DFT results

NaCdP [P63/mmc] | r²SCAN | volume of the unit cell (Z = 2) 135.4 Å³
Na1 Nb1 S3 [Amm2] | r²SCAN | volume of the unit cell 238.4 Å³ | number of formula units Z 2
ScPt2 [Fd-3m] | PET-OMAD-S (machine-learned potential) | volume of the unit cell (24 atoms) 408.7 Å³ | volume per atom 17.03 Å³
Mn3IrN [P-4m2] | SevenNet-l3i5 (machine-learned potential) (remark: doubtful) | volume of the unit cell (5 atoms) 59.31 Å³
Mo1 W2 [P3̄m1] | MACE-MPA-0 (machine-learned potential) | volume of the unit cell (Z = 1) 47.78 Å³
YPdSn2 [P4/nmm] | r²SCAN | volume of the unit cell (Z = 2) 185.0 Å³
Al2 Au1 Ti3 [Cmmm] | r²SCAN | volume of the unit cell 193.1 Å³ | number of atoms in the cell 12 | volume per atom 16.09 Å³
C1 Ga2 Ge1 Ti4 [P3̄m1] | PBEsol | volume of the unit cell 118.0 Å³ | number of formula units Z 1
c-hafnium dioxide | PET-OMat-S+D3(BJ) (machine-learned potential) | volume of the unit cell 128.5 Å³ | number of atoms in the cell 12
Pd2AuIn4 [C2/m] | vdW-DF3-opt1 | volume of the unit cell (Z = 2) 299.1 Å³
LiAl7O2N6 [P2/m] | r²SCAN | volume of the unit cell (Z = 2) 331.5 Å³
K2PtIn [P4/nmm] | r²SCAN | volume of the unit cell (Z = 2) 299.7 Å³
In2 O4 Pb1 [Fd3̄m] | LDA | volume of the unit cell (Z = 8) 830.0 Å³ | volume per atom 14.82 Å³
Au2 In1 Sb3 [Imm2] | PBE | volume of the unit cell 347.0 Å³ | number of formula units Z 2
Ge2 Sb4 Sr3 [P2₁/c] | r²SCAN | volume of the unit cell 1194 Å³ | number of formula units Z 4
ellisite (Tl₃AsS₃) | PBEsol | volume of the unit cell (hexagonal axes) 539.1 Å³ | number of formula units Z 3
Li3Ba2NbN4 [C2/c] | r²SCAN | volume of the unit cell 615.6 Å³ | number of formula units Z 4
Cs1 I3 In1 [R3̄] | MS0 | volume of the unit cell (hexagonal axes, 30 atoms) 1376 Å³
In1 Li2 Na3 O4 [C2] | MACE-MPA-0 (machine-learned potential) | volume of the unit cell (20 atoms) 294.7 Å³ | volume per atom 14.73 Å³
face-centered cubic gold | PBEsol | volume of the unit cell (4 atoms) 67.81 Å³
BaB2SnO6 [R-3] | r²SCAN | volume of the unit cell (hexagonal axes, 30 atoms) 387.5 Å³ | volume per atom 12.92 Å³
As1 Hg3 In3 P2 Se3 [Cm] | PET-OMat-S (machine-learned potential) | volume of the unit cell 695.4 Å³ | number of formula units Z 2
Ge1 Pd2 Si1 [Pmn2₁] | PET-OMAD-S (machine-learned potential) | volume of the unit cell 121.2 Å³ | number of formula units Z 2 | volume per atom 15.16 Å³
double perovskite Sr₂ScTaO₆ [P2₁/c] | PBEsol | volume of the unit cell 258.4 Å³ | number of atoms in the cell 20
Pt3InSb [P-6m2] | PBEsol | volume of the unit cell (Z = 1) 94.54 Å³ | volume per atom 18.91 Å³
Ga1 O6 Tl1 Zr2 [Amm2] | SevenNet-0 (machine-learned potential) | volume of the unit cell 300.5 Å³ | number of formula units Z 2 | volume per atom 15.02 Å³
HfSi [Fm-3m] | PBEsol | volume of the unit cell (Z = 4) 149.6 Å³ | volume per atom 18.69 Å³
ordered AlAs₀.₅Sb₀.₅ [P3m1] | PBEsol | volume of the unit cell (4 atoms) 104.0 Å³
potassium hexafluorovanadate(V) [R3̄m] | r²SCAN | volume of the unit cell (hexagonal axes, 24 atoms) 340.3 Å³ | volume per atom 14.18 Å³
Ir1 Mo1 Ta1 Ti1 [F4̄3m] | r²SCAN | volume of the unit cell (16 atoms) 250.7 Å³ | volume per atom 15.67 Å³
Ca1 Mg2 N4 W1 [Pmn2₁] | r²SCAN | volume of the unit cell 224.5 Å³ | number of formula units Z 2 | volume per atom 14.03 Å³
Sr2Si3Ge [Pmm2] | r²SCAN | volume of the unit cell 145.0 Å³ | number of formula units Z 1 | volume per atom 24.17 Å³